First-principles data

When CrMn2Se3 in C2/m is calculated with MACE-MPA-0 (machine-learned potential), the unit-cell volume (Z = 4) is 469.2 Å³ and the volume per atom is 19.55 Å³.

When Fe3Cu5 in C2/m is calculated with r2SCAN, the unit-cell volume (Z = 2) is 186.6 Å³ and the volume per atom is 11.66 Å³.

We ran HISS on Ga3B2As4Sb in Cm and found that its unit cell volume (20 atoms) is 389.1 Å³.

When Fe2RuNi2Cu in C2 is calculated with PBEsol, the cell volume V is 134.6 Å³ and the number of formula units Z is 2.

We ran r2SCAN on Mg5Au4Ge in P4/mmm and found that its cell volume V (Z = 1) is 177.9 Å³.

When Na3HfWO5 in C2/m is calculated with r²SCAN+U, the unit-cell volume (Z = 4) is 480.0 Å³.

When full-Heusler Ru2TaAl is calculated with r²SCANh, the unit cell volume (16 atoms) is 230.4 Å³ and the volume per atom is 14.40 Å³.

When Cs2Ca2Br5Cl in I4/mmm is calculated with PET-OMat-S+D3(BJ) (machine-learned potential), the cell volume is 717.3 Å³ and the number of atoms in the cell is 20.

We ran PBEsol on NaMgSb in P4/nmm and found that its volume of the conventional unit cell is 162.3 Å³ and its number of atoms in the cell is 6.

When Pb5HgSeTe5 in P3m1 is calculated with HSE06, the volume of the conventional unit cell is 397.3 Å³ and the number of atoms in the cell is 12.

When ScGaO3 in Pnma is calculated with PBE, the conventional cell volume (Z = 4) is 207.1 Å³ and the volume per atom is 10.35 Å³.

We ran LDA on Mg2CdZnTe2Se2 in Pmm2 and found that its unit cell volume is 226.6 Å³, its number of formula units Z is 1 and its volume per atom is 28.33 Å³.

When Hf3PSe3 in I4132 is calculated with r2SCAN, the cell volume (56 atoms) is 1190 Å³ and the volume per atom is 21.25 Å³.

We ran PBEsol on Mg4P2ClI in R-3m and found that its volume of the conventional unit cell (hexagonal axes) is 516.0 Å³, its number of formula units Z is 3 and its volume per atom is 21.50 Å³.

When AlB2-type titanium diboride is calculated with LDA, the volume of the unit cell is 24.53 Å³, the number of atoms in the cell is 3 and the volume per atom is 8.178 Å³.

We ran vdW-DF-cx on Ag3PS4 (silver tetrathiophosphate) in P-43m and found that its volume of the conventional unit cell (Z = 1) is 173.3 Å³.